Computed values

When iridium-193 Mössbauer spectra of In4PdIrSc2 (Amm2, no. 38) is calculated with r2SCAN meta-GGA, the iridium isomer shift referenced to metallic iridium is 0.09 mm/s.
When the 193Ir Mössbauer spectrum of Zr3Nb2Ir3 (P63/mcm) is calculated with r2SCAN meta-GGA, the iridium isomer shift referenced to metallic iridium is 2.00 mm/s.